leiteite ZnAs2O4, holes | r2SCAN+SOC | thermoelectric power (TEP) at 300 K with doping of 1e+18 per cubic centimetre 709 μV/K | thermoelectric power (TEP) at 300 K with doping of 1e+19 per cubic centimetre 510 μV/K | thermoelectric power (TEP) at 300 K with doping of 1e+20 per cubic centimetre 313 μV/K | thermoelectric power (TEP) at 300 K with doping of 1e+21 per cubic centimetre 122 μV/K
CsCuAlF6 (Pnma) | DFT-r2SCAN | mh* along c 6.4 m0 | hole effective mass along the b axis 13 m0
C6H16Br4Cu2N2 (P21/c) | r2SCAN+rVV10 shifted to the HSE06 gap | long-wavelength refractive index 1.79 | high-frequency relative permittivity 3.19 | index of refraction at 589 nm 1.82 | Δn (long-wavelength limit) 0.044 | birefringence Δn at 589 nm 0.054 | Abbe value 31
CuZnP2O7 (P-1) | DFT-HSE06 | size of the largest magnetic moment inside any copper atomic sphere 0.79 Bohr magnetons
GaAsSb (62.5% Sb)/In0.0625Al0.25Ga0.6875As0.4375Sb0.5625 heterojunction grown on InP(001) | HSE06+SOC | conduction-band edge of the second layer above that of the first layer 0.193 eV | valence-band edge of the first layer above that of the second layer 0.162 eV | computed band gap of the first layer 0.648 eV | computed band gap of the second layer 1.00 eV
Sr2SnO4 (P42/ncm) | DFT-HSE06 | magnetic moment per atom 0.00 μ_B/atom
LaYO3 (Ibca), electrons | r2SCAN+SOC | peak τ-scaled power factor σS²/τ at 300 K 3.3 ×10¹⁰ W/(m K² s) | peak τ-scaled power factor σS²/τ at 600 K 7.9 ×10¹⁰ W/(m K² s) | peak τ-scaled power factor σS²/τ at 900 K 11 ×10¹⁰ W/(m K² s)
NbNi2Pt6 (C2/m) | DFT-r2SCAN | average volume per atom 14.6 Å³/atom